DFT results

Q: What does PET-OMat-S (machine-learned potential) give for trigonal W2Mo2CrN5 (space group P3m1, trigonal) (P3m1 ordering, 9% unlike pairs)?
A: The mean atomic volume is 10.0 Å3/atom.

Task: estimate the SCAN+rVV10 result for rhombohedral BiSbSeTe2 (space group R3m, rhombohedral).
Answer: mean atomic volume 31.5 Å3/atom

Q: What does r²SCAN+rVV10 give for monoclinic Lu2Bi2In2S9 (space group P2_1/m, monoclinic)?
A: The mean atomic volume is 24.1 Å3/atom.

Task: estimate the r²SCAN+U+rVV10 result for monoclinic CsCo2ScCl8 (space group C2/m, monoclinic).
Answer: mean atomic volume 27.9 Å3/atom